DFT results

formula & space group & functional & result \\
\hline
Sc$_{2}$FeIr$_{9}$ & P4/mmm & DFT-r2SCAN & Fermi-level density of states g(E$_{F}$) in the presence of SOC 0.88 per eV per atom; cohesive energy per atom with spin-orbit coupling (SOC) 6.31 eV per atom \\
RbNaPdSb$_{2}$ & Cmcm & r2SCAN+rVV10 & Fermi-level density of states g(E$_{F}$) in the presence of SOC 0.21 per eV per atom \\
Zr11Ir4Zn9 & Cmmm & DFT-r2SCAN & Fermi-level density of states g(E$_{F}$) in the presence of SOC 0.48 per eV per atom; cohesive energy per atom with spin-orbit coupling (SOC) 4.71 eV per atom \\
SrNiPtGe$_{2}$ & I$\bar{4}$m2 & DFT-r2SCAN & Fermi-level density of states g(E$_{F}$) in the presence of SOC 0.59 per eV per atom \\
Hf$_{2}$ZrNi$_{2}$Pd$_{2}$Sb$_{4}$ & Pm & DFT-r2SCAN & Fermi-level density of states g(E$_{F}$) in the presence of SOC 0.24 per eV per atom \\
PdTeSe & P3m1 & r2SCAN+rVV10 & Fermi-level density of states g(E$_{F}$) in the presence of SOC 0.43 per eV per atom \\
Nb$_{3}$Ru$_{2}$Ir & Cmmm & DFT-r2SCAN & Fermi-level density of states g(E$_{F}$) in the presence of SOC 1.13 per eV per atom; cohesive energy per atom with spin-orbit coupling (SOC) 6.58 eV per atom \\
HfNiRh$_{4}$Zn$_{2}$ & P4/mmm & DFT-r2SCAN & Fermi-level density of states g(E$_{F}$) in the presence of SOC 0.20 per eV per atom; cohesive energy per atom with spin-orbit coupling (SOC) 4.88 eV per atom \\
Au$_{8}$Zn$_{2}$Si & Cm & DFT-r2SCAN & Fermi-level density of states g(E$_{F}$) in the presence of SOC 0.22 per eV per atom \\
LaPdPtGe$_{2}$ & P4/nmm & DFT-r2SCAN & Fermi-level density of states g(E$_{F}$) in the presence of SOC 0.49 per eV per atom \\
B33 HfPt & Cmcm & DFT-r2SCAN & Fermi-level density of states g(E$_{F}$) in the presence of SOC 0.41 per eV per atom; cohesive energy per atom with spin-orbit coupling (SOC) 6.80 eV per atom \\
Hf6AlSn2 & P-62m & DFT-r2SCAN & Fermi-level density of states g(E$_{F}$) in the presence of SOC 0.50 per eV per atom \\
BaAgIn$_{2}$Sn & I4mm & DFT-r2SCAN & Fermi-level density of states g(E$_{F}$) in the presence of SOC 0.23 per eV per atom \\
ScHf$_{2}$Ni$_{4}$Ge$_{2}$Si$_{2}$ & Immm & DFT-r2SCAN & Fermi-level density of states g(E$_{F}$) in the presence of SOC 0.57 per eV per atom \\
La$_{2}$Ni$_{3}$AlSn$_{4}$ & P$\bar{4}$m2 & DFT-r2SCAN & Fermi-level density of states g(E$_{F}$) in the presence of SOC 0.43 per eV per atom \\
alpha-gold monoselenide & C2/m & r2SCAN+rVV10 & Fermi-level density of states g(E$_{F}$) in the presence of SOC 0.10 per eV per atom \\
MnNi5Sb & P4/mmm & DFT-r2SCAN & Fermi-level density of states g(E$_{F}$) in the presence of SOC 0.63 per eV per atom \\
La$_{2}$ZrIr$_{4}$Ge$_{3}$ & P$\bar{4}$m2 & DFT-r2SCAN & Fermi-level density of states g(E$_{F}$) in the presence of SOC 0.41 per eV per atom \\
Ba$_{3}$LaPa$_{2}$N$_{6}$ & C2/m & DFT-r2SCAN & Fermi-level density of states g(E$_{F}$) in the presence of SOC 0.24 per eV per atom \\
Cu$_{2}$Au$_{2}$Ga & Cmc2$_{1}$ & DFT-r2SCAN & Fermi-level density of states g(E$_{F}$) in the presence of SOC 0.28 per eV per atom \\
Ca$_{2}$Rh$_{2}$Sn$_{3}$ & C2/m & DFT-r2SCAN & Fermi-level density of states g(E$_{F}$) in the presence of SOC 0.44 per eV per atom \\
PdPtAgIn & Pmmm & DFT-r2SCAN & Fermi-level density of states g(E$_{F}$) in the presence of SOC 0.22 per eV per atom \\
MnNbTe$_{5}$ & P2$_{1}$/m & r2SCAN+rVV10 & Fermi-level density of states g(E$_{F}$) in the presence of SOC 0.31 per eV per atom \\
U$_{3}$Si$_{2}$ (triuranium disilicide) & P4/mbm & DFT-r2SCAN & Fermi-level density of states g(E$_{F}$) in the presence of SOC 1.23 per eV per atom \\